DFT results

ordered Mg1.5Zn1.5Pd [Cmcm] by r2SCAN -> energy above hull 106 meV/atom, cohesive energy 2.60 eV/atom, states at Fermi level 0.36 per eV per atom, unenhanced Sommerfeld coefficient 3.36 mJ/(mol K²), density 6.10 g/cm³
Pd2CaGeSi [P4/nmm] by r2SCAN -> energy above hull 35 meV/atom, cohesive energy 4.50 eV/atom, states at Fermi level 0.45 per eV per atom, unenhanced Sommerfeld coefficient 5.25 mJ/(mol K²), density 6.49 g/cm³
silver magnesium gallium sulfide Ag2MgGaS4 [I-4] by r2SCAN -> energy above hull 89 meV/atom, cohesive energy 3.44 eV/atom, states at Fermi level 0.75 per eV per atom, unenhanced Sommerfeld coefficient 14.24 mJ/(mol K²), density 4.09 g/cm³
Cu3Ba2O2Se2 [I4/mmm] by r2SCAN -> energy above hull 20 meV/atom, cohesive energy 4.40 eV/atom, states at Fermi level 0.24 per eV per atom, unenhanced Sommerfeld coefficient 5.13 mJ/(mol K²), density 6.57 g/cm³
yttrium gallium silicide Y3Ga4Si2 [C2/m] by r2SCAN -> energy above hull 2 meV/atom, cohesive energy 4.42 eV/atom, states at Fermi level 0.24 per eV per atom, unenhanced Sommerfeld coefficient 5.13 mJ/(mol K²), density 5.56 g/cm³
Ti3CO [C2/c] by r2SCAN -> energy above hull 70 meV/atom, cohesive energy 6.47 eV/atom, states at Fermi level 0.59 per eV per atom, unenhanced Sommerfeld coefficient 7.00 mJ/(mol K²), density 4.89 g/cm³
Fe-Ru-Ir compound Fe3RuIr4 [Pmma] by r2SCAN -> energy above hull 71 meV/atom, cohesive energy 6.19 eV/atom, states at Fermi level 0.70 per eV per atom, unenhanced Sommerfeld coefficient 13.20 mJ/(mol K²), density 16.03 g/cm³, formation energy with spin-orbit coupling -0.094 eV/atom
Fe3Sn [I4/mmm] by r2SCAN -> energy above hull 119 meV/atom, cohesive energy 4.20 eV/atom, states at Fermi level 0.58 per eV per atom, unenhanced Sommerfeld coefficient 5.48 mJ/(mol K²), density 8.55 g/cm³, formation energy with spin-orbit coupling 0.119 eV/atom
Ti5Rh6Ge [P2/m] by r2SCAN -> energy above hull 23 meV/atom, cohesive energy 5.81 eV/atom, states at Fermi level 0.35 per eV per atom, unenhanced Sommerfeld coefficient 9.8 mJ/(mol K²), density 8.86 g/cm³
ordered Hf0.5Ti0.5Rh [P4/mmm] by r2SCAN -> energy above hull 82 meV/atom, cohesive energy 6.29 eV/atom, states at Fermi level 1.15 per eV per atom, unenhanced Sommerfeld coefficient 5.42 mJ/(mol K²), density 11.22 g/cm³, formation energy with spin-orbit coupling -0.814 eV/atom
calcium lanthanum palladium germanide CaLaPd5Ge2 [P4/mmm] by r2SCAN -> energy above hull 40 meV/atom, cohesive energy 4.59 eV/atom, states at Fermi level 0.40 per eV per atom, unenhanced Sommerfeld coefficient 8.46 mJ/(mol K²), density 8.46 g/cm³
niobium ruthenium silicide Nb2RuSi2 [P4/mbm] by r2SCAN -> energy above hull 56 meV/atom, cohesive energy 6.36 eV/atom, states at Fermi level 0.18 per eV per atom, unenhanced Sommerfeld coefficient 2.15 mJ/(mol K²), density 7.53 g/cm³
MnN2Se2 [C2/m] by r2SCAN+rVV10 -> energy above hull 20 meV/atom, cohesive energy 4.10 eV/atom, states at Fermi level 0.07 per eV per atom, unenhanced Sommerfeld coefficient 0.80 mJ/(mol K²), density 3.80 g/cm³
Mo4SnGeC2 [P-6m2] by r2SCAN -> energy above hull 117 meV/atom, cohesive energy 5.63 eV/atom, states at Fermi level 0.56 per eV per atom, unenhanced Sommerfeld coefficient 10.64 mJ/(mol K²), density 8.87 g/cm³, formation energy with spin-orbit coupling -0.018 eV/atom
ScZr3Al8 [P3m1] by r2SCAN -> energy above hull 6 meV/atom, cohesive energy 4.73 eV/atom, states at Fermi level 0.45 per eV per atom, unenhanced Sommerfeld coefficient 12.7 mJ/(mol K²), density 4.19 g/cm³
NbVFe4 [F-43m] by r2SCAN -> energy above hull 107 meV/atom, cohesive energy 4.94 eV/atom, states at Fermi level 0.97 per eV per atom, unenhanced Sommerfeld coefficient 13.68 mJ/(mol K²), density 7.81 g/cm³